Simulation summary

Formula & Symmetry & Functional & Remark & Result \\
\hline
BaGe$_7$P$_{12}$ & R-3 & r²SCAN+SOC & The undoped crystal's own electrons and holes change the coefficient by 10 μV/K or more up to 10¹⁸ per cm³ at 900 K, and the second set's often at heavier doping and lower temperature too. Those values hang on the gap, and on giving electrons and holes the same relaxation time. r2SCAN usually makes a gap too narrow. HSE06 gives these bands a gap of 1.62 eV & ratio of a-axis electrical conductivity to relaxation time at 900 K without doping 0.0056 ×10¹⁸ per Ω m s; undoped electrical conductivity over relaxation time along the c axis at 900 K 0.0094 ×10¹⁸ per Ω m s \\
Cu$_2$SiSe$_2$S & Cmc2$_1$ & r²SCAN+SOC & The undoped crystal's own electrons and holes change the coefficient by 10 μV/K or more up to 10¹⁸ per cm³ at 900 K, and the second set's often at heavier doping and lower temperature too. Those values hang on the gap, and on giving electrons and holes the same relaxation time. r2SCAN usually makes a gap too narrow. HSE06 gives these bands a gap of 1.87 eV & relaxation-time-normalized electrical conductivity of the undoped crystal at 600 K 0.00013 ×10¹⁸ per Ω m s; relaxation-time-normalized electrical conductivity of the undoped crystal at 900 K 0.0097 ×10¹⁸ per Ω m s \\
Hf$_2$TlC MAX phase & - & r²SCAN+SOC & The undoped crystal's own electrons and holes change the coefficient by 10 μV/K or more up to 10²¹ per cm³ at 300 K, up to 10²¹ at 600 K and up to 10²¹ at 900 K, and the second set's often at heavier doping and lower temperature too. Those values hang on the overlap, and on giving electrons and holes the same relaxation time. r2SCAN can close a real gap. HSE06 gives these bands no gap & relaxation-time-normalized electrical conductivity of the undoped crystal at room temperature 330 ×10¹⁸ per Ω m s; relaxation-time-normalized electrical conductivity of the undoped crystal at 600 K 340 ×10¹⁸ per Ω m s; relaxation-time-normalized electrical conductivity of the undoped crystal at 900 K 340 ×10¹⁸ per Ω m s \\
Cu2SiTe2Se & Cmc21 & r²SCAN+SOC & The undoped crystal's own electrons and holes change the coefficient by 10 μV/K or more up to 10¹⁹ per cm³ at 600 K and up to 10²⁰ at 900 K, and the second set's often at heavier doping and lower temperature too. Those values, of which some even have their sign reversed, hang on the gap, and on giving electrons and holes the same relaxation time. r2SCAN usually makes a gap too narrow. HSE06 gives these bands a gap of 0.94 eV & ratio of a-axis electrical conductivity to relaxation time at room temperature without doping 0.00028 ×10¹⁸ per Ω m s; ratio of a-axis electrical conductivity to relaxation time at 600 K without doping 0.079 ×10¹⁸ per Ω m s; ratio of a-axis electrical conductivity to relaxation time at 900 K without doping 0.60 ×10¹⁸ per Ω m s; intrinsic σ/τ along b at room temperature 0.00029 ×10¹⁸ per Ω m s; intrinsic σ/τ along b at 600 K 0.090 ×10¹⁸ per Ω m s; intrinsic σ/τ along b at 900 K 0.75 ×10¹⁸ per Ω m s \\
CuInSeS & I212121 & r²SCAN+SOC & The undoped crystal's own electrons and holes change the coefficient by 10 μV/K or more up to 10¹⁸ per cm³ at 300 K, up to 10¹⁹ at 600 K and up to 10²⁰ at 900 K, and the second set's often at heavier doping and lower temperature too. Those values, of which some even have their sign reversed, hang on the gap, and on giving electrons and holes the same relaxation time. r2SCAN usually makes a gap too narrow. HSE06 gives these bands a gap of 0.97 eV & ratio of a-axis electrical conductivity to relaxation time at room temperature without doping 0.035 ×10¹⁸ per Ω m s; ratio of a-axis electrical conductivity to relaxation time at 600 K without doping 0.55 ×10¹⁸ per Ω m s; ratio of a-axis electrical conductivity to relaxation time at 900 K without doping 1.7 ×10¹⁸ per Ω m s; intrinsic σ/τ along b at room temperature 0.038 ×10¹⁸ per Ω m s; intrinsic σ/τ along b at 600 K 0.60 ×10¹⁸ per Ω m s; intrinsic σ/τ along b at 900 K 1.8 ×10¹⁸ per Ω m s \\
CuPSe & Pnma & r²SCAN+SOC & The undoped crystal's own electrons and holes change the coefficient by 10 μV/K or more up to 10²¹ per cm³ at 300 K, up to 10²¹ at 600 K and up to 10²¹ at 900 K, and the second set's often at heavier doping and lower temperature too. Those values, of which some even have their sign reversed, hang on the overlap, and on giving electrons and holes the same relaxation time. r2SCAN can close a real gap & undoped electrical conductivity over relaxation time along the c axis at room temperature 26 ×10¹⁸ per Ω m s; undoped electrical conductivity over relaxation time along the c axis at 600 K 27 ×10¹⁸ per Ω m s; undoped electrical conductivity over relaxation time along the c axis at 900 K 29 ×10¹⁸ per Ω m s \\
W$_3$MoS$_8$ & P-6m2 & HSE06+SOC & - & relaxation-time-normalized electrical conductivity of the undoped crystal at 600 K 1.5e-05 ×10¹⁸ per Ω m s; relaxation-time-normalized electrical conductivity of the undoped crystal at 900 K 0.0018 ×10¹⁸ per Ω m s \\
CaSc2Se4 & P2/m & r²SCAN+SOC & The undoped crystal's own electrons and holes change the coefficient by 10 μV/K or more up to 10¹⁸ per cm³ at 900 K, and the second set's often at heavier doping and lower temperature too. Those values hang on the gap, and on giving electrons and holes the same relaxation time. r2SCAN usually makes a gap too narrow. HSE06 gives these bands a gap of 1.42 eV & intrinsic σ/τ along the most conductive axis at 600 K 0.00076 ×10¹⁸ per Ω m s; intrinsic σ/τ along the most conductive axis at 900 K 0.030 ×10¹⁸ per Ω m s; second-largest eigenvalue of the σ/τ tensor at zero doping and 600 K 0.00068 ×10¹⁸ per Ω m s; second-largest eigenvalue of the σ/τ tensor at zero doping and 900 K 0.025 ×10¹⁸ per Ω m s; σ$_3$/τ (undoped, 600 K) 0.00028 ×10¹⁸ per Ω m s; σ$_3$/τ (undoped, 900 K) 0.011 ×10¹⁸ per Ω m s \\
Cu2CdGeSeS3 & Cm & r²SCAN+SOC & The undoped crystal's own electrons and holes change the coefficient by 10 μV/K or more up to 10¹⁸ per cm³ at 600 K and up to 10¹⁹ at 900 K, and the second set's often at heavier doping and lower temperature too. Those values, of which some even have their sign reversed, hang on the gap, and on giving electrons and holes the same relaxation time. r2SCAN usually makes a gap too narrow. HSE06 gives these bands a gap of 1.40 eV & relaxation-time-normalized electrical conductivity of the undoped crystal at 600 K 0.016 ×10¹⁸ per Ω m s; relaxation-time-normalized electrical conductivity of the undoped crystal at 900 K 0.21 ×10¹⁸ per Ω m s \\
Ca$_2$Mg$_2$As$_2$O & I4/mmm & HSE06+SOC & - & ratio of a-axis electrical conductivity to relaxation time at 900 K without doping 0.00036 ×10¹⁸ per Ω m s; undoped electrical conductivity over relaxation time along the c axis at 900 K 5e-05 ×10¹⁸ per Ω m s \\
BiSiTe3 & R-3 & r²SCAN+SOC & The undoped crystal's own electrons and holes change the coefficient by 10 μV/K or more up to 10¹⁹ per cm³ at 600 K and up to 10¹⁹ at 900 K, and the second set's often at heavier doping and lower temperature too. Those values, of which some even have their sign reversed, hang on the gap, and on giving electrons and holes the same relaxation time. r2SCAN usually makes a gap too narrow. HSE06 gives these bands a gap of 0.39 eV & ratio of a-axis electrical conductivity to relaxation time at room temperature without doping 0.0032 ×10¹⁸ per Ω m s; ratio of a-axis electrical conductivity to relaxation time at 600 K without doping 0.16 ×10¹⁸ per Ω m s; ratio of a-axis electrical conductivity to relaxation time at 900 K without doping 0.84 ×10¹⁸ per Ω m s; undoped electrical conductivity over relaxation time along the c axis at room temperature 0.0012 ×10¹⁸ per Ω m s; undoped electrical conductivity over relaxation time along the c axis at 600 K 0.059 ×10¹⁸ per Ω m s; undoped electrical conductivity over relaxation time along the c axis at 900 K 0.32 ×10¹⁸ per Ω m s \\
Ba$_5$P$_2$O$_2$ & Ima2 & r²SCAN+SOC & - & relaxation-time-normalized electrical conductivity of the undoped crystal at 900 K 0.00085 ×10¹⁸ per Ω m s \\
TlBiS$_2$ (thallium bismuth sulfide) & R-3m & r²SCAN+SOC & The undoped crystal's own electrons and holes change the coefficient by 10 μV/K or more up to 10¹⁸ per cm³ at 300 K, up to 10¹⁹ at 600 K and up to 10¹⁹ at 900 K, and the second set's often at heavier doping and lower temperature too. Those values, of which some even have their sign reversed, hang on the gap, and on giving electrons and holes the same relaxation time. r2SCAN usually makes a gap too narrow. HSE06 gives these bands a gap of 0.27 eV & ratio of a-axis electrical conductivity to relaxation time at room temperature without doping 0.046 ×10¹⁸ per Ω m s; ratio of a-axis electrical conductivity to relaxation time at 600 K without doping 0.41 ×10¹⁸ per Ω m s; ratio of a-axis electrical conductivity to relaxation time at 900 K without doping 1.4 ×10¹⁸ per Ω m s; undoped electrical conductivity over relaxation time along the c axis at room temperature 0.038 ×10¹⁸ per Ω m s; undoped electrical conductivity over relaxation time along the c axis at 600 K 0.30 ×10¹⁸ per Ω m s; undoped electrical conductivity over relaxation time along the c axis at 900 K 1.0 ×10¹⁸ per Ω m s \\
AgCu(BF$_4$)$_2$ & P-3m1 & r²SCAN+SOC & The undoped crystal's own electrons and holes change the coefficient by 10 μV/K or more up to 10¹⁹ per cm³ at 600 K and up to 10²⁰ at 900 K, and the second set's often at heavier doping and lower temperature too. Those values, of which some even have their sign reversed, hang on the gap, and on giving electrons and holes the same relaxation time. r2SCAN usually makes a gap too narrow. HSE06 gives these bands a gap of 3.28 eV; The holes are so heavy that they may hop rather than move in bands, which the calculation assumes & relaxation-time-normalized electrical conductivity of the undoped crystal at 900 K 0.034 ×10¹⁸ per Ω m s \\
Sn$_4$Te$_3$Se & Cmmm & r²SCAN+SOC & The undoped crystal's own electrons and holes change the coefficient by 10 μV/K or more up to 10¹⁹ per cm³ at 300 K, up to 10¹⁹ at 600 K and up to 10²⁰ at 900 K, and the second set's often at heavier doping and lower temperature too. Those values, of which some even have their sign reversed, hang on the overlap, and on giving electrons and holes the same relaxation time. r2SCAN can close a real gap. HSE06 gives these bands no gap & undoped electrical conductivity over relaxation time along the c axis at room temperature 3.0 ×10¹⁸ per Ω m s; undoped electrical conductivity over relaxation time along the c axis at 600 K 5.7 ×10¹⁸ per Ω m s; undoped electrical conductivity over relaxation time along the c axis at 900 K 11 ×10¹⁸ per Ω m s \\
MgZn$_2$As$_2$ & P-3m1 & r²SCAN+SOC & The undoped crystal's own electrons and holes change the coefficient by 10 μV/K or more up to 10¹⁹ per cm³ at 600 K and up to 10²⁰ at 900 K, and the second set's often at heavier doping and lower temperature too. Those values, of which some even have their sign reversed, hang on the gap, and on giving electrons and holes the same relaxation time. r2SCAN usually makes a gap too narrow. HSE06 gives these bands a gap of 0.58 eV & relaxation-time-normalized electrical conductivity of the undoped crystal at room temperature 0.0012 ×10¹⁸ per Ω m s; relaxation-time-normalized electrical conductivity of the undoped crystal at 600 K 0.17 ×10¹⁸ per Ω m s; relaxation-time-normalized electrical conductivity of the undoped crystal at 900 K 1.2 ×10¹⁸ per Ω m s \\